Simulation summary

Q: What does GGA-PBEsol give for orthorhombic PdV (Pmma) (under uniaxial strain of -0.75% in the [100] direction)?
A: The average DOS within approximately ±0.2 eV of the Fermi level is 1.207 states/eV per atom, the mean Fermi speed is 2.745 10⁵ m/s, the elastic strain energy is 0.621 meV/atom and the σ (uniaxial, tension positive) is -2.168 GPa.

Task: estimate the SCAN+rVV10 result for rhombohedral ordered Si0.5Ge0.3Sn0.2 (R3m) (4 GPa).
Answer: mean atomic volume 22.2 Å³/atom

Q: What does r2SCAN+rVV10 with HSE06 band edges give for a Cu2ZnSiS4(110)/NiF2(100) heterostructure?
A: The VBO (Cu2ZnSiS4 relative to NiF2) is 3.12 eV and the CBO (Cu2ZnSiS4 relative to NiF2) is -0.17 eV.

Task: estimate the r²SCAN result for trigonal Mo3TiSi2C6 (P3m1) (remark: without LO-TO splitting).
Answer: highest phonon wavenumber at q = 0 (without LO–TO splitting) 766 1/cm

Task: estimate the r2SCAN+rVV10 result for hexagonal manganese diselenide (P6_3/mmc) (same cell size and shape as VSe2).
Answer: lowest q = 0 optical phonon frequency ν_opt (minus sign if imaginary) 19.06 1/cm

Q: What does r2SCAN+rVV10 give for orthorhombic EuSr2Na3Sb2As (Amm2)?
A: The a-axis hole effective mass is 3.2 m0.

Q: What does r²SCAN give for monoclinic AuCu6Si2 (C2/m)?
A: The elastic tensor component C46 is 14.4 GPa.

Q: What does r²SCAN give for cubic Cu3Bi4CaO12 (Im-3)?
A: The mean atomic volume is 13.2 Å³/atom.

Q: What does r²SCAN give for orthorhombic InZnMg2 (Pmmm)?
A: The unscreened Drude plasma frequency ħω_p is 9.19 eV, the smallest principal Drude plasma energy ħω_p is 8.95 eV, the lowest bulk plasmon energy is 11.60 eV, the plasmonic quality factor −ε_1/ε_2 at 633 nm is 0.75, the solar absorptivity of the opaque material is 15 % and the visible transmittance T_vis at a film thickness of 10 nm is 13 %.

Task: estimate the r2SCAN+rVV10 with HSE06 band edges result for the point defect Co_Mg in tetragonal ordered Mg0.75Cd0.25Te (P-4m2) (2f site at (0.5, 0.5, 0.25)).
Answer: charge-state transition level (+/0) referenced to the VBM 0.04 eV, charge-state transition level (+/0) under the CBM 2.73 eV, charge-state transition level (0/-) referenced to the VBM 2.07 eV and charge-state transition level (0/-) under the CBM 0.70 eV

Q: What does r2SCAN+U give for triclinic MgFe4P4O16 (P1)?
A: The energy above the convex hull is 96 meV/atom and the ρ is 2.78 g cm⁻³.

Q: What does r²SCAN give for the (010) surface of Mo2N (Cmcm)?
A: The surface energy γ is 2.94 J/m^2.

Task: estimate the r²SCAN result for hexagonal Sn2Al3AgSc3 (P-62m).
Answer: Sc 3d partial density of states at the Fermi level per eV per Sc atom 0.83, Ag 4d partial density of states at the Fermi level per eV per Ag atom 0.099, Al 3p partial density of states at the Fermi level per eV per Al atom 0.20, Sn 5s partial density of states at the Fermi level per eV per Sn atom 0.020 and Sn 5p partial density of states at the Fermi level per eV per Sn atom 0.22

Task: estimate the GGA-PBEsol result for Ag6TeO6 (R-3).
Answer: lowest q = 0 optical phonon frequency ν_opt (minus sign if imaginary) 50.97 1/cm

Task: estimate the r²SCAN result for trigonal ordered Mg0.5Zn0.5Be2N2 (P-3m1).
Answer: ρ 3.96 g cm⁻³ and cohesive energy per atom 4.73 eV atom⁻¹

Q: What does r²SCAN give for YGa3 (P63/mmc)?
A: The average QTAIM charge of Y is 1.58 e and the average QTAIM charge of Ga is -0.53 e.

Q: What does r2SCAN+rVV10 with HSE06 band edges give for P42/mnm ZnSb2O6(101) on P3221 SiO2(10-10)?
A: The VBO (ZnSb2O6 relative to SiO2) is 0.62 eV and the CBO (ZnSb2O6 relative to SiO2) is -4.44 eV.

Task: estimate the GGA-PBEsol result for LaFeO3 (Pm-3m).
Answer: lowest q = 0 optical phonon frequency ν_opt (minus sign if imaginary) 110.9 1/cm

Q: What does r²SCAN give for trigonal Ga2InNi2 (P-3m1)?
A: The mean atomic volume is 15.1 Å³/atom.

Task: estimate the r²SCAN result for hexagonal AlCuY (P-62m).
Answer: heat of formation -0.49 eV atom⁻¹

Q: What does r²SCAN give for Hf2ZrInN (P4/mmm)?
A: The computed band gap E_g is 0.00 eV.

Q: What does HISS give for trigonal Ga2NiRh3 (P-3m1)?
A: The lowest q = 0 optical phonon frequency ν_opt (minus sign if imaginary) is 153.8 1/cm.

Q: What does r²SCAN give for tetragonal Mo2Ta (I4/mmm)?
A: The DOS at the Fermi level is 0.37 per eV per atom.

Task: estimate the r²SCAN result for orthorhombic Tl5Gd3 (Cmcm).
Answer: D(E_F) with spin-orbit interaction 0.54 per eV per atom

Q: What does GW (G0W0@r2SCAN) give for Hg3BeS4 (I-42m)?
A: The computed minimum direct energy gap is 1.46 eV, the quasi-particle pole strength at the valence band top is 0.74, the quasiparticle residue at the bottom of the conduction band is 0.77, the computed band gap with SOC is 1.44 eV and the computed min. direct gap (incl. SOC) is 1.44 eV.

Q: What does r2SCAN+rVV10 give for glassy (Ta2O5)0.6(Nb2O5)0.139(ZrO2)0.261 (remark: a learned potential made the glass)?
A: The mass density is 6.753 g cm⁻³, the modulus of elasticity is 93.9 GPa, the cation coordination number (mean) is 5.81, the avg. bond length is 1.989 angstrom and the formation energy relative to the pure elements is -3.08 eV atom⁻¹.

Task: estimate the HSE06 result for trigonal lithium indium telluride (P-3m1) (+1.5% strain along [11-20], no Poisson relaxation).
Answer: computed minimum direct band gap 1.510 eV, elastic strain energy 1.244 meV/atom and σ (uniaxial, tension positive) 0.969 GPa
When unstrained LiInTe2 (chalcopyrite, I-42d) is measured, the band gap is 1.46 eV.

Q: What does r²SCAN give for tetragonal RhNi2Zr (P4/mmm)?
A: The B_0 is 196 GPa.

Task: estimate the r2SCAN+D3(BJ)+SOC result for a 2D form of monoclinic ordered PtSe1.5Te0.5 (Pm) (1L) (remark: doubtful).
Answer: surface electron affinity (EA) 4.12 eV

Task: estimate the r²SCAN result for Ba2In4GaAl3 (P-4m2).
Answer: average imaginary part of the interband relative permittivity (800–2500 nm) 27

Q: What does r²SCAN give for tetragonal Pd9FeCr2 (P4/mmm)?
A: The elastic tensor component C11 is 216 GPa, the elastic tensor component C12 is 150 GPa, the elastic tensor component C13 is 151 GPa, the elastic tensor component C33 is 216 GPa, the elastic tensor component C44 is 92.3 GPa and the elastic tensor component C66 is 92.4 GPa.

Q: What does HSE06 give for the point defect V_B^0 (3-fold site) in monoclinic CaB2S4 (Cc) (supercell size: 42 atoms)?
A: The computed largest gap near E_F is 1.401 eV, the computed energy gap between occupied and unoccupied states is 1.309 eV and the total spin moment per cell is 1 Bohr magnetons.